Formula  Symmetry  Method  PBEsol Reuss bulk modulus KR at room temperature [GPa]
NdRu2Si2  I4/mmm  PBEsol, Reuss's bound at 300 K  142